According to PBE, LiMnGe in F-43m has a magnetic moment per formula unit of 3.76 μB.

According to r²SCAN, VFe<sub>2</sub>Co in #225 has a magnetic moment per formula unit of 5.63 μB.